compound	symmetry	case	functional	mean phonon thermal conductivity at 300 K calculated with the r2SCAN functional [W/(m K)]	lattice thermal conductivity along the least conductive direction at 300 K (BTE, r2SCAN) [W/(m K)]	ratio of maximum to minimum directional lattice thermal conductivity at 300 K from the Boltzmann transport equation with the r2SCAN functional	mean relative spectral width of the phonon modes at 300 K from Boltzmann transport theory at the r²SCAN level [%]	relative coherence contribution to the lattice thermal conductivity at 300 K (BTE, r2SCAN) [%]
ReTaY<sub>2</sub>B<sub>8</sub>	Pmc2<sub>1</sub>	temperature: 300	Boltzmann equation in r²SCAN	37.9	32.43	1.50	0.34	0.52